According to r2SCAN+rVV10 with HSE06 band edges, SnO (001) grown on Y3TaO7 (010) has a barrier height for holes going from SnO to Y3TaO7 of 2.64 eV and a barrier height for electrons going from Y3TaO7 to SnO of -2.19 eV.
At the r2SCAN+rVV10 with HSE06 band edges level, CdSnAs2 (110) grown on AlInAs2 (112) [zincblende (110)], lattice match 2 (remark: not checked against measurements) shows a barrier height for holes going from CdSnAs2 to AlInAs2 of 0.28 eV and a barrier height for electrons going from AlInAs2 to CdSnAs2 of -0.93 eV.
According to r2SCAN+rVV10 with HSE06 band edges, hexagonal CdS (0001)A grown on InP (111)B has a barrier height for holes going from CdS to InP of -0.555 eV and a barrier height for electrons going from InP to CdS of 0.254 eV. As measured, the interface of InP with CdS has a valence band offset of 0.77 eV (in size, (100) face, crystalline CdS on InP(100), photoemission) and a conduction band offset of 0.3 eV (CdS's edge is the higher, (110) face, crystalline CdS on InP(110), photoemission).
According to r2SCAN+rVV10 with dielectric-dependent hybrid r2SCAN band edges, I-42d ZnSnP2(101) on I-42d CuGaSe2(101), fit 2 (remark: this method missed its lab check) has a barrier height for holes going from ZnSnP2 to CuGaSe2 of 0.18 eV and a barrier height for electrons going from CuGaSe2 to ZnSnP2 of 0.64 eV.
At the r2SCAN+rVV10 with HSE06 band edges level, ZrS3 (001) grown on Sc2O3 (110) shows a barrier height for holes going from ZrS3 to Sc2O3 of -0.133 eV and a barrier height for electrons going from Sc2O3 to ZrS3 of -3.85 eV.
According to r2SCAN+rVV10 with HSE06 band edges, AlN (10-10) grown on rhombohedral Al2O3 (01-12) has a barrier height for holes going from AlN to Al2O3 of 1.44 eV and a barrier height for electrons going from Al2O3 to AlN of -1.11 eV.
According to r2SCAN+rVV10 with HSE06 band edges, Hf2N2S (01-11) grown on CsGeI3 (11-20) has a barrier height for holes going from Hf2N2S to CsGeI3 of 0.0256 eV and a barrier height for electrons going from CsGeI3 to Hf2N2S of 0.707 eV.
At the r2SCAN+rVV10 with HSE06 band edges level, P-3m1 HfS2(0001) on R-3m Cs2O(0001) shows a barrier height for holes going from HfS2 to Cs2O of -1.06 eV and a barrier height for electrons going from Cs2O to HfS2 of -1.49 eV.
At the r2SCAN+rVV10 with HSE06 band edges level, Ba2SnO4 (001) grown on hexagonal CdS (10-10) shows a barrier height for holes going from Ba2SnO4 to CdS of -0.771 eV and a barrier height for electrons going from CdS to Ba2SnO4 of 1.46 eV.
At the r2SCAN+rVV10 with HSE06 band edges level, CaMg2Sb2 (0001) grown on SrCaSn (100) shows a barrier height for holes going from CaMg2Sb2 to SrCaSn of -0.70 eV and a barrier height for electrons going from SrCaSn to CaMg2Sb2 of -0.15 eV.
At the r2SCAN+rVV10 with HSE06 band edges level, R-3 MgTiO3(0001) on P312 SrGeTeO6(0001) shows a barrier height for holes going from MgTiO3 to SrGeTeO6 of 1.78 eV and a barrier height for electrons going from SrGeTeO6 to MgTiO3 of 1.80 eV.
At the r2SCAN+rVV10 with HSE06 band edges level, ZnSnF6 (01-12) grown on SnO2 (101) shows a barrier height for holes going from ZnSnF6 to SnO2 of -1.12 eV and a barrier height for electrons going from SnO2 to ZnSnF6 of 2.35 eV.